formula  symmetry  system  functional  remark  result
Ca7 F3 K1 O12 Si3  P31c  -  r2SCAN shifted to the HSE06 gap  -  long-wavelength index of refraction 1.67; high-frequency dielectric constant 2.77; index of refraction n for 589 nm light 1.68; zero-frequency electronic birefringence Δn(0) 0.004; 589 nm birefringence 0.005; Abbe's number 64
CaMnP2O7  P-1  at 600 K  r2SCAN+U  -  lattice thermal conductivity κ_L 1.6 W/m·K; isotopically pure lattice thermal conductivity 1.6 W/m·K; phonon thermal conductivity κ_ph in grains of size 100 nm 1.5 W/m·K; lattice thermal diffusivity (D_lat) 0.51 mm²/s; volumetric heat capacity at constant volume 3.04 MJ/(m³ K); C_v-weighted anharmonic phonon linewidth as % of frequency 6.2
Bi1 P2 Y3  P-3m1  -  r2SCAN+rVV10  -  intraband plasma frequency 2.79 eV; v_F,rms 5.42 ×10⁵ m/s; ρ_0 × λ 35.8 ×10⁻¹⁶ Ω m²; minimum plasma frequency 1.69 eV; largest principal value of ω_p 3.21 eV; ρ_0λ along the best axis 27.6 ×10⁻¹⁶ Ω m²
Ca3Pd3Pt  Cmcm  -  r2SCAN meta-GGA  -  spectral reflectance R(λ) at 450 nm 47 %; spectral reflectance R(λ) at 550 nm 49 %; spectral reflectance R(λ) at 633 nm 51 %; spectral reflectance R(λ) at 650 nm 51 %
(10-10)-oriented F6 Ni1 Sr1 surface  R-3m  top layer F (out of 3 F), then 2 F (out of 3 F) and SrNi, from the bulk band edges  HSE06 hybrid DFT  -  surface ionization energy 11.10 eV
Mn1 Na1 S3 Ti1  P-1  -  r2SCAN meta-GGA  -  electron DOS mass m_de 2.3 m₀; conduction band effective density of states N_c at 300 K 8.6e+19 per cm³; energy offset of the next same-spin conduction band 0.15 eV; opposite-spin CB edge relative to the overall CB minimum 0.01 eV; hole effective mass 6.7 m₀; valence-band density-of-states effective mass 5.9 m₀
melilite-type Sr2ZnGe2O7  -  -  r2SCAN meta-GGA  -  ∂E_g/∂p 34.5 meV/GPa; calculated dE_g/d ln V -2.98 eV; calculated change in the smallest direct energy gap per unit volumetric strain -1.32 eV; incompressibility K 86.5 GPa
amorphous SiTeOx (Si:Te = 74:26)  -  -  r2SCAN+rVV10  a learned potential made the glass; this method failed its lab check; its conductivities tend to be low  AF thermal conductivity at 300 K 0.726 W/m·K; thermal diffusivity coefficient at 300 K 0.399 mm²/s
C10H23NOZn  P-1  -  r2SCAN+rVV10  -  elastic stiffness constant C11 21.2 GPa; elastic stiffness constant C12 7.4 GPa; elastic stiffness constant C13 4.4 GPa; elastic stiffness constant C22 15.7 GPa; elastic stiffness constant C23 5.7 GPa; elastic stiffness constant C33 23.1 GPa
Zr5CAs3  P63/mcm  -  r2SCAN meta-GGA  -  intraband plasma frequency 2.49 eV; v_F,rms 2.62 ×10⁵ m/s; ρ_0 × λ 24.6 ×10⁻¹⁶ Ω m²; minimum plasma frequency 2.02 eV; largest principal value of ω_p 3.24 eV; ρ_0λ along the best axis 16.6 ×10⁻¹⁶ Ω m²
Hf4 Zn5 Zr1  P4/mmm  -  r2SCAN meta-GGA  -  DOS at the Fermi level (SOC included) 0.21 per eV per atom; cohesion energy calculated with SO coupling 3.96 eV per atom
Mn2TiTe4  C2/m  -  r2SCAN meta-GGA  -  local magnetic moment on Mn 4.29 Bohr magnetons; local magnetic moment on Ti 1.00 Bohr magnetons
Ag1 Ga1 La1  C2/m  -  r2SCAN meta-GGA  metallic, and in good metals electrons carry most of the heat  K/μ 2.03; speed of sound (longitudinal) 3.75 km/s; transverse wave speed c_T 2.04 km/s; mean sound speed 2.28 km/s; Debye temperature θ_D 235 K; glass limit of κ_lat 0.53 W/m·K
Al5 Lu5 O18 Si1 Sr1  P21  H at an interstitial site  r2SCAN meta-GGA  -  interstitial hydrogen binding energy -3.46 eV; effective volume of one added hydrogen atom 3.3 Å³; change in total magnetic moment of the cell on adding one H atom 1 Bohr magnetons
ZrCuSi  Pnma  (112) surface  r2SCAN meta-GGA  -  surface energy 1.98 J/m^2
Al1 Ca1 Mg1 Zn2  I-4m2  -  r2SCAN meta-GGA  -  ΔH_f -0.24 eV per atom
Bi5 Cs1 Ti3  P6/mmm  -  r2SCAN+rVV10  -  interband ε_2 at 3 eV 10; interband ε_2 at 5 eV 8.2
C18H18Br2N2O2  P-1  -  r2SCAN+rVV10 shifted to the HSE06 gap  -  long-wavelength index of refraction 1.78; high-frequency dielectric constant 3.18; index of refraction n for 589 nm light 1.83; zero-frequency electronic birefringence Δn(0) 0.402; 589 nm birefringence 0.458; Abbe's number 23
(10-11)-oriented F6 Li2 Nb1 surface  P-31m  top layer F, then F and Li  r2SCAN meta-GGA  -  perpendicular relaxation of the outermost fluorine atoms away from the slab's central plane 0.01 angstrom
Ta3Ti2W3  Immm  -  EAM (force field)  -  average volume per atom 17.1 Å³/atom
Gd1 O6 Rh1 Sr3  R-3c  -  r2SCAN meta-GGA  -  magnetic moment 0.64 μB per atom
Co1 Cr1 Fe1 Pb1  F-43m  -  HSE06 hybrid DFT  doubtful: the cells may be in different spin or electronic states, so their differences needn't come from the stated change  magnetic moment 0.81 μB per atom
Ag1 In2 Ir2 La5  P4/mbm  -  r2SCAN meta-GGA  -  intraband plasma frequency 2.29 eV; v_F,rms 3.25 ×10⁵ m/s; ρ_0 × λ 36.2 ×10⁻¹⁶ Ω m²; minimum plasma frequency 1.58 eV; largest principal value of ω_p 3.28 eV; ρ_0λ along the best axis 20.2 ×10⁻¹⁶ Ω m²
γ-Li3VO4  -  -  r2SCAN meta-GGA  -  rms vibrational amplitude of lithium along a single axis at T = 0 K 0.082 angstrom; rms vibrational amplitude of vanadium along a single axis at T = 0 K 0.039 angstrom; rms vibrational amplitude of oxygen along a single axis at T = 0 K 0.060 angstrom